Computed values

Compound & Space group & Functional & Result \\
\hline
CuMoTe$_{2}$S$_{6}$ & P2$_{1}$/m & r2SCAN+rVV10 & volume of the unit cell (Z = 2) 414.4 Å³; volume per atom 20.72 Å³ \\
ZrTiFe2Ir2Ga2 & P-4m2 & PET-OMat-S (machine-learned potential) & volume of the unit cell 114.4 Å³; number of formula units Z 1 \\
LaY$_{2}$NO$_{2}$ & P$\bar{3}$m1 & DFT-LDA & volume of the unit cell 86.04 Å³; number of atoms in the cell 6 \\
YPdCu$_{4}$ & R3m & DFT (PBEsol) & volume of the unit cell (hexagonal axes, 18 atoms) 263.2 Å³; volume per atom 14.62 Å³ \\
Li$_{2}$Pt$_{3}$Sb$_{2}$ & R3m & r2SCAN meta-GGA & volume of the unit cell (hexagonal axes) 363.5 Å³; number of formula units Z 3 \\
LaNi$_{2}$P$_{2}$ & I4/mmm & DFT (PBE) & volume of the unit cell 155.2 Å³; number of formula units Z 2; volume per atom 15.52 Å³ \\
CaMgSi$_{2}$As$_{4}$ & I$\bar{4}$ & r2SCAN meta-GGA & volume of the unit cell (Z = 2) 383.7 Å³ \\
Sc6C2O2N & C2/m & r2SCAN meta-GGA & volume of the unit cell (Z = 2) 285.8 Å³ \\
Cu$_{2}$NI & I$\bar{4}$m2 & DFT-LDA & volume of the unit cell 150.2 Å³; number of formula units Z 2 \\
Ga$_{8}$Te$_{3}$Se$_{3}$S$_{2}$ & Pm & PBE+D3(BJ) & volume of the unit cell 412.6 Å³; number of formula units Z 1; volume per atom 25.79 Å³ \\
NiCu & P$\bar{6}$m2 & vdW-DF2 & volume of the unit cell 24.73 Å³; number of formula units Z 1; volume per atom 12.36 Å³ \\
Ba$_{2}$SbZnN & P4/mmm & HISS+SOC & volume of the unit cell 140.3 Å³; number of formula units Z 1; volume per atom 28.06 Å³ \\